First-principles data

According to PET-MAD-S 1.6 (machine-learned potential), rhombohedral ordered AlP₀.₅Sb₀.₅ (R3̄m, rhombohedral) has a unit-cell volume (hexagonal axes) of 235.2 Å³ and a number of atoms in the cell of 12.
At the revTPSS level, LiNiP (P4/nmm) (remark: doubtful: the cell isn't fully relaxed) shows a unit-cell volume (6 atoms) of 76.81 Å³ and a volume per atom of 12.80 Å³.
According to DFT-r2SCAN, rhombohedral BaAg₄Sb₂ (R3̄m, rhombohedral) has a unit-cell volume (hexagonal axes, 21 atoms) of 521.9 Å³.
According to PET-OMat-S (machine-learned potential), tetragonal MgMnGe (P4/nmm, tetragonal) has a unit-cell volume (Z = 2) of 97.50 Å³.
At the DFT-r2SCAN level, Ca3Pd2As4 (C2/m) shows a unit-cell volume (Z = 2) of 389.0 Å³.
According to DFT-r2SCAN, tetragonal Mn₆GaSn (P4/mmm, tetragonal) (remark: not the ground state; doubtful) has a unit-cell volume (8 atoms) of 124.4 Å³ and a volume per atom of 15.55 Å³.
According to DFT (LDA), orthorhombic Pd₃Ag₃Sn₂ (Pmm2, orthorhombic) has a unit-cell volume of 130.2 Å³ and a number of atoms in the cell of 8.
According to r2SCAN-L, Cr5B3 (I4/mcm) has a unit-cell volume (32 atoms) of 289.3 Å³.
According to DFT-PBEsol, hexagonal Ti₇Ni₃ (P6₃mc, hexagonal) has a unit-cell volume (20 atoms) of 295.7 Å³.
At the DFT-r2SCAN level, hexagonal K₂TiH₆ (P6̄2m, hexagonal) shows a unit-cell volume (9 atoms) of 102.4 Å³.
According to DFT (LDA), ZnMoN2 (P63/mmc) has a unit-cell volume of 76.18 Å³ and a number of atoms in the cell of 8.
At the PET-OMat-S (machine-learned potential) level, tetragonal CoAgCu₄ (P4mm, tetragonal) shows a unit-cell volume of 76.16 Å³ and a number of formula units Z of 1.
According to DFT-PBEsol, cubic NbTi (Pm3̄m, cubic) has a unit-cell volume (2 atoms) of 33.48 Å³.
At the r2SCAN+rVV10 level, orthorhombic FeI₄ (Cmmm, orthorhombic) (remark: doubtful: it relaxed to a cell whose proportions differ from the given one's by over 8%) shows a unit-cell volume of 345.1 Å³ and a number of formula units Z of 2.
According to DFT-r2SCAN, triclinic Sr₂Ni₂SbAsN (P1, triclinic) has a unit-cell volume (7 atoms) of 142.6 Å³.
According to DFT-PBE, monoclinic ordered NiGe₀.₅Si₀.₅ (P2₁/m, monoclinic) has a unit-cell volume (8 atoms) of 103.9 Å³ and a volume per atom of 12.99 Å³.
According to DFT-r2SCAN, tetragonal Na₂CaBr₄ (I4/mmm, tetragonal) has a unit-cell volume (14 atoms) of 481.5 Å³.
At the PET-MAD-S 1.6+D3(BJ) (machine-learned potential) level, Ba2Ag5BiS6 (C2/m) shows a unit-cell volume (Z = 2) of 650.1 Å³.
At the DFT-r2SCAN level, rhombohedral YPaS₂ (R3̄m, rhombohedral) shows a unit-cell volume (hexagonal axes) of 252.2 Å³, a number of formula units Z of 3 and a volume per atom of 21.02 Å³.
According to PET-MAD-S 1.6 (machine-learned potential), tetragonal Pb₈Se₃STe₄ (I4/mmm, tetragonal) has a unit-cell volume of 1031 Å³ and a number of formula units Z of 2.
At the DFT-HSE06 level, MgCd3Se4 (P3m1) shows a unit-cell volume of 226.8 Å³ and a number of formula units Z of 1.
At the DFT-r2SCAN level, CaCuZnAl3 (P-6m2) shows a unit-cell volume (6 atoms) of 105.8 Å³.
At the MS0 level, hexagonal Nb₃Ni₂ (P6₃/mmc, hexagonal) shows a unit-cell volume of 162.1 Å³, a number of atoms in the cell of 10 and a volume per atom of 16.21 Å³.
At the MACE-MPA-0 (machine-learned potential) level, CoPd3Ni (Cm) shows a unit-cell volume (10 atoms) of 138.3 Å³.
According to DFT-r2SCAN, InW2N5 (Cccm) has a unit-cell volume (Z = 4) of 664.3 Å³.
According to MACE-MPA-0 (machine-learned potential), cubic CdAg₃ (Pm3̄m, cubic) has a unit-cell volume of 74.80 Å³ and a number of atoms in the cell of 4.
At the DFT-PBEsol level, monoclinic CoNiPd₂Ge₂Si₂ (Pm, monoclinic) shows a unit-cell volume of 112.5 Å³ and a number of atoms in the cell of 8.
According to DFT-r2SCAN, orthorhombic Al₂Ni (Pnma, orthorhombic) has a unit-cell volume (Z = 4) of 156.7 Å³.
At the DFT-PBEsol level, tetragonal TeMoO₆ (P4/mmm, tetragonal) shows a unit-cell volume (8 atoms) of 108.7 Å³.
At the DFT-HSE06 level, monoclinic Ti₂SnO₆ (C2/m, monoclinic) shows a unit-cell volume (Z = 2) of 205.0 Å³.
According to r2SCAN+rVV10, triclinic C₁₆H₂₂N₈NiO₁₀ (P1̄, triclinic) has a unit-cell volume (57 atoms) of 513.0 Å³.
At the DFT (LDA) level, rhombohedral Sb₂Se₂Te (R3̄m, rhombohedral) shows a unit-cell volume (hexagonal axes, Z = 3) of 409.5 Å³.